Task: estimate the DFT (PBEsol) result for Cu2Ge in Fm-3m.
Answer: density of states within about 0.2 eV of the Fermi level 0.376 states/eV per atom and mean Fermi velocity 10.50 10⁵ m/s

Task: estimate the DFT (PBEsol) result for Zr$_2$FeIr$_2$CoAl$_2$ in P-4m2 (+0.5% axial strain in the [001] direction).
Answer: density of states within about 0.2 eV of the Fermi level 0.327 states/eV per atom, spin polarisation near the Fermi level -5.65 %, largest spin moment on one atom 0.953 μB, energy relative to the unstrained cell 0.163 meV/atom and uniaxial stress, positive in tension 0.811 GPa

Task: estimate the r2SCAN meta-GGA result for the (110) surface of FeRh$_5$Ga$_4$ in P4/mmm (8.4-Å-thick slab).
Answer: density of states within about 0.2 eV of the Fermi level 0.442 states/eV per atom, spin polarisation near the Fermi level -6.04 % and largest spin moment on one atom 3.504 μB

Task: estimate the DFT (PBEsol) result for TaAs in P-6m2.
Answer: density of states within about 0.2 eV of the Fermi level 0.142 states/eV per atom, shear modulus (Hill average) 114.6 GPa, Young's modulus (Hill average) 285.9 GPa, elastic constant C11 264.3 GPa, elastic constant C12 109.3 GPa and elastic constant C13 156.4 GPa